First-principles data

orthorhombic HgZnTe2 (Pmc2_1, No. 26) by PET-OMat-S (machine-learned potential) => volume of the unit cell 264.1 Å³, number of formula units Z 2
orthorhombic TaRe2B (Pnma, No. 62) by DFT (r2SCAN) => cell volume V (Z = 4) 209.1 Å³, volume per atom 13.07 Å³
orthorhombic BaAl2O4 (Ama2, No. 40) by SCAN+rVV10 => unit cell volume (28 atoms) 410.7 Å³
In5Al (Cmmm) by DFT (PBEsol) => volume of the conventional unit cell 290.4 Å³, number of formula units Z 2